Computed values

Crystal; Symmetry; Functional; Unit-cell volume [Å³]; Number of formula units Z
Mn2BiTe; Pnma, No. 62; DFT-r2SCAN; 390.1; 4